Computed values

[r2SCAN+rVV10] KAg₂Te₂ (space group I4/mmm): magnetic moment = 0.00 μB/formula unit
[DFT-r2SCAN] WVO₄ (space group Cmmm): magnetic moment = 2.19 μB/formula unit
[DFT-r2SCAN] GaAsO₃ (space group P6₃22): magnetic moment = 0.00 μB/formula unit
[DFT-r2SCAN] MnWO₄ (space group P2/c): magnetic moment = 0.00 μB/formula unit
[DFT-r2SCAN] Sc3B4O (space group R-3m): magnetic moment = 0.00 μB/formula unit
[r2SCAN+rVV10] Cu2C3S3 (space group P-1): magnetic moment = 0.00 μB/formula unit
[DFT-r2SCAN] CaNiPd3O8 (space group R-3m): magnetic moment = 0.00 μB/formula unit
[DFT-PBEsol] VFe2Co (space group P4/mmm) (remark: doubtful): magnetic moment = 4.32 μB/formula unit
[r2SCAN+U] parabrandtite (Ca₂Mn(AsO₄)₂·2H₂O): magnetic moment = 0.00 μB/formula unit
[DFT (LDA)] Co2Pt7 (space group P-31m): magnetic moment = 5.80 μB/formula unit
[r2SCAN+rVV10] GaAl₅P₆ (space group P31m): magnetic moment = 0.00 μB/formula unit
[DFT-r2SCAN] CsIn₃O₅ (space group P2/m): magnetic moment = 0.00 μB/formula unit
[DFT-r2SCAN] Mn₅Si₃C (space group P6₃/mcm): magnetic moment = 12.08 μB/formula unit
[r2SCAN+rVV10] RbAl(SeO₄)₂ (space group P3̄m1): magnetic moment = 0.00 μB/formula unit
[r2SCAN+rVV10] BaIn₂Se₄ (space group Fddd): magnetic moment = 0.00 μB/formula unit
[DFT (LDA)] CaMnAl₆ (space group P4/mmm) (remark: another spin order may be lower): magnetic moment = 2.06 μB/formula unit
[DFT-r2SCAN] Tl₂CdPdF₆ (space group Fm3̄m): magnetic moment = 0.00 μB/formula unit
[DFT (LDA)] Fe₂NiB₃ (space group Cmcm) (remark: another spin order may be lower): magnetic moment = 1.05 μB/formula unit
[DFT-r2SCAN] BaLa4Cu4FeO13 (space group P4/m): magnetic moment = 0.00 μB/formula unit
[DFT-r2SCAN] YPdGa2 (space group Cmcm): magnetic moment = 0.00 μB/formula unit
[DFT (LDA)] Mn2FePdNi12 (space group Pmmm) (remark: another spin order may be lower): magnetic moment = 15.55 μB/formula unit
[DFT-r2SCAN] Bi₂O₃ (space group Fd3̄m): magnetic moment = 0.00 μB/formula unit
[DFT-PBE] CoNi₃HfZrSi₄ (space group P2) (remark: another spin order may be lower): magnetic moment = 0.97 μB/formula unit
[r2SCAN+U+rVV10] Na₂CrO₃ (space group Fddd): magnetic moment = 0.00 μB/formula unit